Computed values

Pr-Pt compound PrPt5 [P6/mmm], face: (0 0 1) by r²SCAN+rVV10 → surface energy of the most stable (001) termination 2.01 J/m^2, work function of the most stable (001) termination 3.00 eV